First-principles data

* Bi4Sc3Sr2 (No. 14): r²SCAN+rVV10 theoretical band gap including spin-orbit coupling 0.00 eV
* AsNpS (No. 11): r2SCAN theoretical band gap including spin-orbit coupling 0.00 eV
* SrHfAs2 (R-3m): r2SCAN theoretical band gap including spin-orbit coupling 0.00 eV
* Lu15AgBi16O48 (P1): HSEsol theoretical band gap including spin-orbit coupling 2.09 eV, ρ_calc 9.47 g cm⁻³, E_hull (compound itself excluded from the hull) 60 meV atom⁻¹
* IrLa2O2P2Rh (No. 115): HSE06 theoretical band gap including spin-orbit coupling 0.00 eV
* LiRa4Bi3O12 (Im-3m): r2SCAN theoretical band gap including spin-orbit coupling 0.89 eV
* Bi2Ga3 (No. 167): r²SCAN+rVV10 theoretical band gap including spin-orbit coupling 0.00 eV
* ZnS0.636Se0.364 (No. 216), random solid solution: HSE06 theoretical band gap including spin-orbit coupling 2.86 eV, theoretical E_g bowing factor 0.43 eV, E_g bowing b including spin-orbit effects 0.49 eV
* VZnSn4 (P4/mcc): r2SCAN theoretical band gap including spin-orbit coupling 0.00 eV
* Y0.375Sc0.625AlO3 (No. 62), random solid solution: HSE06 theoretical band gap including spin-orbit coupling 6.53 eV, theoretical minimum direct band gap 6.73 eV, theoretical E_g bowing factor 1.82 eV
* BAs0.923N0.077 (F-43m), random alloy: HSE06 theoretical band gap including spin-orbit coupling 1.39 eV
* AsHf4InN2 (No. 187): r2SCAN theoretical band gap including spin-orbit coupling 0.00 eV